First-principles data

NbCoSn (F-43m), electrons by r²SCAN + spin-orbit coupling (remark: The undoped crystal's own electrons and holes change the coefficient by 10 μV/K or more up to 10¹⁹ per cm³ at 900 K, and the second set's often at heavier doping and lower temperature too. Those values hang on the gap, and on giving electrons and holes the same relaxation time. HSE06 gives these bands a gap of 1.41 eV) -> highest power factor normalised by the relaxation time at 300 K 20 ×10¹⁰ W/(m K² s), highest power factor normalised by the relaxation time at 600 K 59 ×10¹⁰ W/(m K² s), highest power factor normalised by the relaxation time at 900 K 93 ×10¹⁰ W/(m K² s)
CeLa₂Rb₃S₆ (C2/m, No. 12) by r²SCAN+rVV10 -> mean Rb Bader volume 28.4 Å³, mean La Bader volume 21.6 Å³, mean Ce Bader volume 20.8 Å³, mean S Bader volume 35.3 Å³
C₆H₁₈Cl₄MnN₂ (P2₁/c, No. 14) by r²SCAN+rVV10 -> magnetic moment 0.0 Bohr magnetons per atom
CaGe2O5 (P-1) by HSE06 -> heat of formation -2.1 eV/atom
FeF₃ (iron trifluoride) (Pm3̄m, No. 221) by GW (G₀W₀@r²SCAN) -> computed Eg (direct) 5.91 eV, computed SOC-corrected band gap 5.89 eV, QP renormalization factor Z_VBM 0.73, quasiparticle weight at the conduction band minimum 0.66
Bi₂Hf₄SbP (P3̄m1, No. 164) by r2SCAN -> V/N 23 Å³ per atom
BeZn₂O₃ (Imm2, No. 44), vanadium incorporated on the zinc sublattice by r²SCAN with HSE06 band edges (remark: further charges may be stable) -> luminescence band width at 300 K for capture of an electron by the defect with charge +2 0.69 eV
In₃BiTe₂ (P3̄m1, No. 164), (011̄3) slab by r²SCAN+rVV10 -> work function Φ 4.3 eV
In₂Sc₄O₉ (P3̄c1, No. 165), chromium incorporated on the scandium sublattice, Wyckoff position 4d (1/3, 2/3, 0.31) by r²SCAN with HSE06 band edges -> ε(0/1−) − Ev 4.94 eV, Ec − ε(0/1−) 0.49 eV
HoTl(110) on top of Zr₃Si(100) by r²SCAN+rVV10 -> interfacial work of separation 2.53 J m-2, closest atomic contact across the interface 2.83 Å, CPD 0.212 eV
GdPbLiSe₃ (C2/m, No. 12) by r²SCAN+rVV10 -> electron effective mass m* 0.41 m0
Cs2RbWO3F3 (R3) by PBEsol -> mean NN distance 2.229 Å, mean interatomic distance between rubidium and its 6 nearest neighbouring atoms 2.721 Å, mean interatomic distance between cesium and its 6 nearest neighbouring atoms 3.171 Å
AmY₂F₈ (C2/m, No. 12) by HSE06 -> computed Eg (direct) 2.86 eV, computed SOC-corrected band gap 2.13 eV
Mo₂NiBaO₈ (R3̄, No. 148) by r²SCAN+U -> computed bandgap 3.8 eV
Al₃InAsSb₃ (Amm2, No. 38), germanium incorporated on the aluminum sublattice (next to 1 As and 3 Sb), site fraction 1/12 by HSE06 -> computed largest spacing between adjacent energy levels near the Fermi level 0.659 eV, computed energy of the lowest unoccupied state relative to the highest occupied state 0.000 eV
NaCe2TaO6 (P21/c) by r²SCAN+U -> density of states effective mass for electrons 2.9 m0, 300 K effective density of conduction-band states NC 1.2e+20 cm^-3, energy offset of the next same-spin conduction band 0.10 eV, absolute energy difference between the majority- and minority-spin conduction band edges 0.37 eV, valence band DOS mass 24 m0, hole effective density of states (Nv) at 300 K 3e+21 cm^-3
Mg₂Sr₂As₃ (C2/m, No. 12) by r²SCAN + spin-orbit coupling (remark: The undoped crystal's own electrons and holes change the coefficient by 10 μV/K or more up to 10¹⁸ per cm³ at 600 K and up to 10¹⁹ at 900 K, and the second set's often at heavier doping and lower temperature too. Those values hang on the gap, and on giving electrons and holes the same relaxation time. r2SCAN usually makes a gap too narrow. HSE06 gives these bands a gap of 1.00 eV) -> intrinsic σ/τ along the most conductive axis at 600 K 0.016 ×10¹⁸ per Ω m s, intrinsic σ/τ along the most conductive axis at 900 K 0.26 ×10¹⁸ per Ω m s, σ/τ (no doping, second principal direction, T = 600 K) 0.0073 ×10¹⁸ per Ω m s, σ/τ (no doping, second principal direction, T = 900 K) 0.098 ×10¹⁸ per Ω m s, σ3/τ (undoped, 600 K) 0.0015 ×10¹⁸ per Ω m s, σ3/τ (undoped, 900 K) 0.020 ×10¹⁸ per Ω m s
TiCl₂ (titanium dichloride) (Fmm2, No. 42), biaxial ε∥ = -0.5%, (010) plane by LDA -> V/N 18 Å³ per atom
Bi₃Se₄(0001)/Ba₃MgNb₂O₉(0001) by r²SCAN+rVV10 with HSE06 band edges (remark: this method failed a lab check: a barrier's change between two metals on one substrate) -> barrier height ΦBn 3.44 eV, barrier height ΦBp 0.82 eV
CaLu2O4 (Pnma) by r²SCAN+U ΔSCF, scaled to measurement -> estimated energy of the first Ce³⁺ 4f–5d absorption band 2.86 eV
cubic magnesium stannide by PBE -> computed bandgap 0.0 eV [experiment: band gap = 0.35 eV (antifluorite, at 0 K)]
Al₇Ag₁₆Y₆ (Fm3̄m, No. 225) by r2SCAN -> heat of formation -0.3 eV/atom
Ga₄RuY (Pmma, No. 51) by r2SCAN -> resistivity–mean free path product along the worst axis 25.9 ×10⁻¹⁶ Ω m²
Sn₂Cu₂CaTe₄ (I4̄m2, No. 119) by r²SCAN+rVV10 -> V/N 28 Å³ per atom